According to r²SCAN+SOC, n-type carriers in Sr(OH)2·H2O (#26) has a Seebeck coefficient S at T = 600 K and doping concentration 1e+18 cm⁻³ of -495 μV/K, a Seebeck coefficient S at T = 600 K and doping concentration 1e+19 cm⁻³ of -300 μV/K and a Seebeck coefficient S at T = 600 K and doping concentration 1e+20 cm⁻³ of -126 μV/K.

At the r²SCAN level, Ru3CuGa4 (Pmmm) shows a CIELAB lightness L* of 76, a colour parameter a* of -3, a color parameter b* of 6 and a colour coordinate C* (CIELAB) of 6.

At the r²SCAN level, PrVO4 (P21/c) shows a shear modulus μ of 46.0 GPa, a Young's modulus E of 121 GPa, a Poisson's ratio ν of 0.32, a ρ_calc of 5.20 g/cm^3, a bulk modulus −V(∂P/∂V) of 110 GPa and a Ranganathan–Ostoja-Starzewski anisotropy index of 0.99. As measured, PrVO4 (I41/amd) has a density of 4820 kg/m³, or 4.82 g/cm³.

According to r²SCAN+U, CrFeCuO4 (#91) has a net magnetization of 0.8 Bohr magnetons per atom.

At the r²SCAN+U level, MoIn2O5 (#9) shows a ρ_calc of 6.59 g/cm^3 and a decomposition energy ΔEd (compound minus competing phases) of 92 meV/atom.

According to r²SCAN, Al3Ga2Y2 (#12) has a shear modulus μ of 55.5 GPa, a Young's modulus E of 136 GPa, a Poisson's ratio ν of 0.22, a ρ_calc of 4.73 g/cm^3, a bulk modulus −V(∂P/∂V) of 82.1 GPa and a Ranganathan–Ostoja-Starzewski anisotropy index of 0.34.

At the r²SCAN level, AlZnZrHf (#119) shows a CIELAB lightness L* of 76, a colour parameter a* of 1, a color parameter b* of 4 and a colour coordinate C* (CIELAB) of 4.

According to r²SCAN, TiRbIO6 (#149) has a Vzz(Rb) of -5.88 ×10²¹ V/m², a ηQ(Rb) of 0.00, an unsigned quadrupole coupling constant (QCC) of Rb of 19.0 MHz, a frequency of the uppermost Rb NQR line of 9.50 MHz, a Vzz(Ti) of 2.00 ×10²¹ V/m² and a ηQ(Ti) of 0.00.

At the r²SCAN+rVV10 level, Cu (001) on top of delafossite-type PdCoO2 (01−12) (remark: this method failed its lab check) shows an ideal work of separation of 2.35 J/m^2, a Wad (capped at 2γ_metal) of 2.35 J/m^2 and a contact angle θ of 81 °.

According to r²SCAN, Be2Ac2SiO7 (#113) has an E(VB) − E(VB−1) of 0.27 eV.

According to r²SCAN+rVV10, ordered Na1.5Li0.5PaSe3 (#12) has a nearest-neighbour Pa–Se distance of 2.86 angstrom, a nearest-neighbour Li–Se distance of 2.91 angstrom and a nearest-neighbour Na–Se distance of 2.97 angstrom.

According to r²SCAN, the F_O-Sc_Zr associate in monoclinic ZrO2 (#14) has a lowest energy found at a separation of 3.61 Å relative to the nearest-neighbor pair (charge state 0) of 0.29 eV, a lowest energy found at a separation of 3.75 Å relative to the nearest-neighbor pair (charge state 0) of 0.32 eV, a lowest energy found at a separation of 3.96 Å relative to the nearest-neighbor pair (charge state 0) of 0.30 eV, a lowest energy found at a separation of 4.31 Å relative to the nearest-neighbor pair (charge state 0) of 0.30 eV, a lowest energy found at a separation of 4.57 Å relative to the nearest-neighbor pair (charge state 0) of 0.30 eV and a lowest energy found at a separation of 4.81 Å relative to the nearest-neighbor pair (charge state 0) of 0.31 eV.